Simulation summary

CsLaSeTe (R3m, #160) by r2SCAN -> volume of the unit cell (hexagonal axes) 480.1 Å³, number of atoms in the cell 12
Cr5Si3 (I4/mcm) by MS2 -> volume of the unit cell 383.7 Å³, number of formula units Z 4
Pt3Cu (I4/mmm, #139) by PET-OMat-S (machine-learned potential) -> volume of the unit cell 118.1 Å³, number of formula units Z 2
LuAuSTe (R-3m, #166) by vdW-DF-C09 -> volume of the unit cell (hexagonal axes) 607.5 Å³, number of atoms in the cell 24, volume per atom 25.31 Å³
silver aluminum sulfide (AgAlS2) (R3m, #160) by r2SCAN+rVV10 -> volume of the unit cell (hexagonal axes) 218.6 Å³, number of atoms in the cell 12, volume per atom 18.22 Å³
Mn2Bi (P4/nmm, #129) by PBEsol (remark: not the ground state) -> volume of the unit cell (Z = 2) 100.8 Å³
Ag8Bi7NbF32 (I4/mmm, #139) by r2SCAN0 -> volume of the unit cell 1419 Å³, number of formula units Z 2, volume per atom 14.78 Å³
CePm2ErN4 (P2/m, #10) by r2SCAN -> volume of the unit cell (Z = 1) 125.5 Å³